Computed values

[vdW-DF-cx] LiCaLuF6 (P3), uniaxially strained by -0.8% along [1-100]: theoretical energy gap = 7.99 eV
[PET-OMat-S (machine-learned potential)] InZrN2 (P4/mmm): elastic stiffness c44 = 38.84 GPa, Poisson's ratio (Voigt–Reuss–Hill average) = 0.339, polycrystalline P-wave velocity = 5.944 km/s, S-wave velocity of the polycrystalline material = 2.937 km/s, Debye temperature from elastic wave velocities = 418.7 K
[PBEsol] KInF3 (R-3) (remark: doubtful): me* = 0.66 m0
[r2SCAN] Ta10Nb5HgBi2 (P4/mmm): heat of formation = 0.00 eV atom⁻¹
[r2SCAN] Y2ZnAl (Fm-3m): per-atom electron population of the occupied Y(4d) states = 2.3, barycentre of the filled part of the Y 4d band referenced to the Fermi energy = -1.81 eV, per-atom electron population of the occupied Zn(3d) states = 9.9, barycentre of the filled part of the Zn 3d band referenced to the Fermi energy = -7.23 eV, per-atom electron population of the occupied Al(3p) states = 2.6, barycentre of the filled part of the Al 3p band referenced to the Fermi energy = -1.76 eV
[r2SCAN] Gd2Zn(SO4)2(TeO3)2 (P-1): average Gd vibrational frequency ωav = 130 cm⁻¹, average Zn vibrational frequency ωav = 176 cm⁻¹, average Te vibrational frequency ωav = 186 cm⁻¹, average S vibrational frequency ωav = 684 cm⁻¹, average O vibrational frequency ωav = 472 cm⁻¹
[r2SCAN] CaRhCuSi2 (I-4m2): electronic density of states at the Fermi level N(EF) = 0.49 per eV per atom
[r2SCAN+rVV10] Cs2PuAs2O6 (C2/m): electron effective mass m* (in-plane) = 5.4 m0, n-type DOS effective mass = 6.4 m0, effective conduction band density of states (300 K) = 4.1e+20 cm⁻³, energy separation to the next conduction band of the same spin = 0.18 eV, effective mass of a hole (m*h) = 3.3 m0, hole effective mass parallel to the layers = 2.3 m0
[r2SCAN] V2GeC (P63/mmc): heat of formation = -0.54 eV atom⁻¹
[r2SCAN] In2Ga3As4Sb (R3m): volume per atom = 26.3 Å³ per atom
[r2SCAN] MgNi6In6 (Immm): resistivity–mean free path product along the worst axis = 26.5 ×10⁻¹⁶ Ω m², spin polarization P of the electric current = 9 %
[r2SCAN] La3Ag4Sn2 (C2/m): modulus of rigidity = 29.4 GPa, modulus of elasticity = 75.7 GPa, ν = 0.29, ρ_calc = 7.58 g/cm^3, inverse volume compressibility = 53.7 GPa, universal anisotropy index (5G_V/GR + KV/KR − 6) = 0.60